First-principles data

When KP₂TlZn₂ [P3̄m1, no. 164] is calculated with optB88-vdW, the computed band-gap energy is 0.52 eV.
We ran r²SCAN0 on beta-NaFeO2-type lithium indium disulfide (based on the r2SCAN crystal structure) and found that its computed band-gap energy is 4.27 eV. As measured, it has a band gap of 3.6 eV.
When La₄O₉Sr₃ [Cc, no. 9] is calculated with HSE06, the computed band-gap energy is 5.34 eV.
When Y2N [R-3m] is calculated with HSE06, the computed band-gap energy is 0.00 eV.